{"compound": "monoclinic sodium trisilicate (Na₂Si₃O₇)", "space_group": "C2/c", "method": "r2SCAN", "density [g/cm³]": 3.31, "energy above competing phases [meV/atom]": 62, "cohesive energy [eV/atom]": 5.74}
{"compound": "tetragonal TiO(C₄O₄)", "space_group": "P4", "method": "r²SCAN+rVV10", "density [g/cm³]": 2.32, "energy above competing phases [meV/atom]": 350, "cohesive energy [eV/atom]": 6.29}
{"compound": "triclinic NbS₂Cl₂", "space_group": "P-1", "method": "r²SCAN+D4", "density [g/cm³]": 3.38, "energy above competing phases [meV/atom]": -48, "expt.": "NbS2Cl2 (monoclinic, C2/m): density 3.45 g/cm³ (X-ray density)"}
{"compound": "Ac2O2(SO4)", "space_group": "C2/c", "method": "r2SCAN", "density [g/cm³]": 7.13, "energy above competing phases [meV/atom]": -126, "cohesive energy [eV/atom]": 5.96}
{"compound": "monoclinic AuVF₇", "space_group": "C2/m", "method": "r²SCAN+U", "density [g/cm³]": 5.22, "energy above competing phases [meV/atom]": 62}
{"compound": "cubic WRe", "space_group": "Pm-3m", "method": "r2SCAN", "density [g/cm³]": 20.06, "energy above competing phases [meV/atom]": 73, "cohesive energy [eV/atom]": 7.62, "states at Fermi level [per eV per atom]": 0.81}
{"compound": "rhombohedral CaPb(CN₂)₂", "space_group": "R-3m", "method": "r²SCAN+rVV10", "density [g/cm³]": 4.34, "energy above competing phases [meV/atom]": 61, "cohesive energy [eV/atom]": 5.46}
{"compound": "cubic KNa₂FeF₆", "space_group": "Fm-3m", "method": "r²SCAN+U", "density [g/cm³]": 2.57, "energy above competing phases [meV/atom]": 229}
{"compound": "cubic potassium borohydride (KBH₄)", "space_group": "F-43m", "method": "r2SCAN", "density [g/cm³]": 1.07, "energy above competing phases [meV/atom]": 22, "cohesive energy [eV/atom]": 3.16, "expt.": "density 1.178 g/cm³ (cubic)"}
{"compound": "triclinic RbBi₂F₇", "space_group": "P-1", "method": "PBE", "density [g/cm³]": 5.38, "energy above competing phases [meV/atom]": 59, "cohesive energy [eV/atom]": 3.86}
{"compound": "monoclinic Li₃Ba₄SiP₂", "space_group": "Pm", "method": "r2SCAN", "density [g/cm³]": 3.42, "cohesive energy [eV/atom]": 3.21}
{"compound": "cubic V₆OsPd", "space_group": "Pm-3", "method": "r2SCAN", "density [g/cm³]": 9.24, "energy above competing phases [meV/atom]": 26, "cohesive energy [eV/atom]": 5.30, "states at Fermi level [per eV per atom]": 0.60}
{"compound": "rhombohedral Lu₃SbO₆", "space_group": "R3", "method": "r²SCAN+rVV10", "density [g/cm³]": 8.94, "energy above competing phases [meV/atom]": 163, "cohesive energy [eV/atom]": 6.53}
{"compound": "tetragonal K₂TcOF₄", "space_group": "P4/mmm", "method": "r2SCAN", "density [g/cm³]": 3.28, "energy above competing phases [meV/atom]": 0, "cohesive energy [eV/atom]": 4.45}
{"compound": "monoclinic K₂ZnTiSe₄", "space_group": "C2", "method": "r²SCAN+rVV10", "density [g/cm³]": 3.67, "energy above competing phases [meV/atom]": 5, "cohesive energy [eV/atom]": 3.69}
{"compound": "Hg2NiWO6", "space_group": "P-1", "method": "r²SCAN+U", "density [g/cm³]": 8.38, "energy above competing phases [meV/atom]": 140}
{"compound": "LiMnO", "space_group": "I4/mmm", "method": "PBE", "density [g/cm³]": 3.67, "cohesive energy [eV/atom]": 4.16, "states at Fermi level [per eV per atom]": 0.10}
{"compound": "orthorhombic CsPN₂", "space_group": "Cmce", "method": "r2SCAN", "density [g/cm³]": 4.38, "energy above competing phases [meV/atom]": 27, "cohesive energy [eV/atom]": 4.07}
{"compound": "trigonal NaScTeSe", "space_group": "P3m1", "method": "r2SCAN", "density [g/cm³]": 4.38, "energy above competing phases [meV/atom]": 26, "cohesive energy [eV/atom]": 4.08}
{"compound": "MgVO4H2", "space_group": "P21/c", "method": "r²SCAN+D3", "density [g/cm³]": 3.77, "energy above competing phases [meV/atom]": 53}
{"compound": "tetragonal RhPdCd₂H₂", "space_group": "P4/mmm", "method": "r2SCAN", "density [g/cm³]": 9.67, "cohesive energy [eV/atom]": 2.92, "states at Fermi level [per eV per atom]": 0.30}
{"compound": "rhombohedral LiCoP₂Se₆", "space_group": "R3", "method": "r²SCAN+rVV10", "density [g/cm³]": 4.64, "energy above competing phases [meV/atom]": 13, "cohesive energy [eV/atom]": 3.40}
{"compound": "tetragonal Sr₈H₈I₅Br₃", "space_group": "P4mm", "method": "r²SCAN+rVV10", "density [g/cm³]": 4.55, "energy above competing phases [meV/atom]": 8, "cohesive energy [eV/atom]": 3.39}
{"compound": "Th2Zn17-type Th₂Co₁₇", "method": "r2SCAN", "density [g/cm³]": 9.96, "energy above competing phases [meV/atom]": -5, "cohesive energy [eV/atom]": 4.91, "states at Fermi level [per eV per atom]": 1.02}
{"compound": "LuBiCl6", "space_group": "C2", "method": "r²SCAN+rVV10", "density [g/cm³]": 4.18, "energy above competing phases [meV/atom]": 8, "cohesive energy [eV/atom]": 3.79}
{"compound": "orthorhombic AlSI", "space_group": "Pca2₁", "method": "r²SCAN+rVV10", "density [g/cm³]": 3.35, "energy above competing phases [meV/atom]": -13, "cohesive energy [eV/atom]": 3.80}
{"compound": "Tl2CuNiCl6", "space_group": "I4/mmm", "method": "r²SCAN+U", "density [g/cm³]": 5.30, "energy above competing phases [meV/atom]": 37}
{"compound": "monoclinic KFeVO₄", "space_group": "Cc", "method": "r²SCAN+U", "density [g/cm³]": 2.97, "energy above competing phases [meV/atom]": 32}
{"compound": "cubic VRe₃", "space_group": "Fm-3m", "system": "no spin", "method": "r2SCAN", "density [g/cm³]": 17.63, "cohesive energy [eV/atom]": 6.94, "states at Fermi level [per eV per atom]": 0.832}
{"compound": "Be2AlB2", "space_group": "R-3m", "method": "r2SCAN", "density [g/cm³]": 2.46, "energy above competing phases [meV/atom]": 186, "cohesive energy [eV/atom]": 4.61, "states at Fermi level [per eV per atom]": 0.21}
{"compound": "K3ZnH5", "space_group": "I4/mcm", "method": "r²SCAN+rVV10", "density [g/cm³]": 2.07, "energy above competing phases [meV/atom]": -2, "cohesive energy [eV/atom]": 2.12}
{"compound": "cubic Cs₂Sr₂(CO₃)₃", "space_group": "I2₁3", "method": "PBEsol", "density [g/cm³]": 4.13}